With r2SCAN+rVV10, we obtain for P6 Si2 Sr5 in Pbam (absolute temperature 300 K) a 50% quantile of the κL-weighted phonon frequency distribution of 57 cm-1 and a 90% quantile of the κL-weighted phonon frequency distribution of 178 cm-1. With HSE06, we obtain for Au1 Fe2 N1 W1 in P4/mmm (remark: not the ground state) a magnetization M of 1.09 μB per atom. With HSE06, we obtain for LiBr·2H2O in P2_1/c a computed band-gap energy of 5.74 eV. With r2SCAN, we obtain for Ba4 Ca3 Mg1 in P4/mmm a minimum barium–magnesium bond distance d_min of 3.76 Å and a minimum barium–calcium bond distance d_min of 4.20 Å. With r2SCAN, we obtain for Co5 Pt1 in Cmmm an average DOS within approximately ±0.2 eV of the Fermi level of 0.702 states/eV per atom, a spin polarisation near the Fermi level of -64.69 %, a modulus of rigidity (Hill average) of 104.8 GPa, an E_Hill of 269.3 GPa, a maximum spin magnetic moment on a single atom of 2.061 μ_B and a Poisson's ratio (Voigt–Reuss–Hill average) of 0.285. Calculations on Ba2HfS4 (001) (I4/mmm) with a MgSc2S4 (100) (Fd-3m) overlayer with r2SCAN+rVV10 yield a shortest interatomic distance across the interface of 2.44 Å. Calculations on Bi2O2Te (103) (I4/mmm) with a PbSe (110) (Fm-3m) overlayer with r2SCAN+rVV10 yield an interfacial work of separation of 0.618 J m⁻² and a shortest interatomic distance across the interface of 2.36 Å. Calculations on Mo3 Na1 Se3 in P6_3/m with r2SCAN yield a R(450 nm) of 42 %, a R(550 nm) of 41 %, a R(633 nm) of 37 % and a R(650 nm) of 36 %. With r2SCAN+rVV10 and r2SCAN, we obtain for SiTe in Cmc21 a maximum longitudinal piezoelectric modulus e of 0.40 C m⁻², a largest longitudinal piezoelectric charge coefficient of 8.4 pC/N, a highest piezoelectric d constant for shear deformation of 21.7 pC/N, a magnitude of the hydrostatic piezoelectric coefficient dh of 9.1 pC/N, a maximum longitudinal piezoelectric voltage coefficient g33* of 63.1 mV m/N and a largest electromechanical coupling k_t² of 1.2 %. Calculations on ordered SrTe0.25Se0.75 in R-3m with optB88-vdW yield a lowest q = 0 optical phonon frequency ν_opt (minus sign if imaginary) of 58.99 cm-1. With r2SCAN, we obtain for Rh1 S1 Sn1 in P2_1/c a F_vib(50 K) of 38 meV per atom, a F_vib(100 K) of 35 meV per atom, a F_vib(200 K) of 20 meV per atom, a F_vib(298 K) of -5 meV per atom, a F_vib(600 K) of -125 meV per atom and a F_vib(1000 K) of -342 meV per atom. With WC, we obtain for Au1 Ba1 Mg1 in P4/nmm (remark: doubtful: it relaxed to a cell whose proportions differ from the given one's by over 8%; without LO-TO splitting) a top zone-centre optical mode of 252 cm-1.